monoclinic HfO2 in P21/c, Mg on Hf's site next to Sn on Hf's site by HSE06 (remark: the host may rearrange around Mg_Hf–Sn_Hf(+2); the host may rearrange around Mg_Hf(+2)) -> complex binding energy (Fermi level at the host's own trapped hole's level, isolated defects minus complex) 0.26 eV
corundum (aluminum(III) oxide), Mg–Cu defect pair (Mg_Al–Cu_i) by PBE0 (remark: the host may rearrange around Mg_Al–Cu_i(-2); Mg_Al–Cu_i can rearrange into a lower defect; the host may rearrange around Cu_i(-1)) -> complex binding energy (Mg_Al^- + Cu_i^- ⇌ (Mg_Al-Cu_i)^2-, isolated defects minus complex) -0.08 eV